NbMoVCrC2 (P4mm) by HSE06 => cell volume V (6 atoms) 67.64 Å³
copper bismuth platinum oxide (CuBi2PtO6) (R3) by MACE-MPA-0 (machine-learned potential) => unit-cell volume (hexagonal axes, 30 atoms) 392.2 Å³
yttrium indium telluride (YInTe2) (R-3m) by r²SCAN => unit cell volume (hexagonal axes) 409.3 Å³, number of formula units Z 3, volume per atom 34.11 Å³
lithium beryllium oxide (Li10Be2O7) (P-1) by PBE => cell volume V 160.0 Å³, number of formula units Z 1
manganese iron chloride (Mn3FeCl8) (C2/m) by r²SCAN+U+rVV10 => volume of the unit cell (Z = 2) 541.4 Å³
Mg3BiPAs2 (P-6m2) by LDA => unit cell volume 198.0 Å³, number of atoms in the cell 7, volume per atom 28.29 Å³
Sr2Zn2GeSn (P-6m2) by MACE-MPA-0 (machine-learned potential) => unit-cell volume 161.5 Å³, number of formula units Z 1
Hf-Rh-Hg compound Hf3Rh4Hg2 (I4/mmm) by r²SCAN+rVV10 => unit cell volume (18 atoms) 317.0 Å³
strontium bromide iodide (P2_1/c) by r²SCAN+rVV10 => volume of the unit cell (Z = 4) 432.7 Å³, volume per atom 36.06 Å³
ordered CdS0.8Te0.2 (I-4) by PET-OMat-S+D3(BJ) (machine-learned potential) => cell volume 537.4 Å³, number of atoms in the cell 20, volume per atom 26.87 Å³
PtTe2 (P-3m1) by HSE06 => cell volume 75.25 Å³, number of atoms in the cell 3
CuBTeSe (Cc) by r²SCAN => unit cell volume 307.3 Å³, number of atoms in the cell 16
LuNiPb (P-62m) by PBEsol => unit-cell volume 174.4 Å³, number of formula units Z 3
tantalum molybdenum nitride (TaMoN) (P4/nmm) by r²SCAN => unit cell volume 73.98 Å³, number of atoms in the cell 6
tantalum niobium nitride (TaNbN) (P3m1) by SevenNet-l3i5 (machine-learned potential) => volume of the unit cell 41.24 Å³, number of formula units Z 1
Y-Ni-Ru compound Y2NiRu (P4/mmm) by r²SCAN => volume of the unit cell (4 atoms) 77.80 Å³
SrGa2P2 (P63/mmc) by TM => cell volume V (Z = 2) 220.1 Å³
potassium copper fluoride (KCu2F7) (Immm) by r²SCAN => cell volume V (Z = 4) 542.4 Å³
SnPbGeBr6 (P312) by vdW-DF2 => cell volume V 333.0 Å³, number of formula units Z 1, volume per atom 37.00 Å³
Mn2Cr(PO4)3 (C2/c) by r²SCAN+U => unit cell volume (Z = 4) 841.7 Å³
GdRh2 (Fd-3m) by PBEsol => volume of the conventional unit cell (24 atoms) 415.2 Å³, volume per atom 17.30 Å³
Mn-Co-In compound Mn2CoIn (F-43m) by PET-OMat-S (machine-learned potential) (remark: not the ground state) => cell volume V (Z = 4) 231.7 Å³
matlockite-type lead fluorobromide by r²SCAN0 => unit cell volume (Z = 2) 134.0 Å³
Pr2Sc2As2O3 (I4/mmm) by r²SCAN => conventional cell volume 335.5 Å³, number of atoms in the cell 18